r2SCAN+rVV10 with HSE06 band edges gives fluorine substituting for tellurium (F_Te) in ZnAl2Te4 (space group #82) a ZPL energy for electron capture by the 0 charge state of 1.49 eV, a dFC (electron capture, initial charge state 0) of 1.12 eV, a mean phonon energy of the q → q − 1 electron-capture transition with q = 0 of 17 meV, a lower bound on the Huang–Rhys factor S for electron capture in charge state 0 of 66.8 and a classical barrier for nonradiative electron capture in the 0 charge state of 0.03 eV. r2SCAN gives Zr3Ir2PdZnIn2 (space group Amm2) a nearest-neighbour Pd–Zn distance of 2.55 angstrom, a nearest-neighbour Pd–In distance of 2.68 angstrom, a nearest-neighbour Ir–Zn distance of 2.71 angstrom and a nearest-neighbour Zr–Ir distance of 2.77 angstrom. MACE-MPA-0 (machine-learned potential) predicts that Hf2SiGeO8 (space group #13) (SL with (m, n) = (2, 2)) has an enthalpy of formation of -3.06 eV/atom. Stillinger-Weber (force field) predicts that Cd2Hg2ZnS5 (space group #160) (under biaxial strain of -1.5% in the (0001) plane) has a strain energy per atom of 4.610 meV/atom and an average in-plane stress (tensile positive) of -2.103 GPa.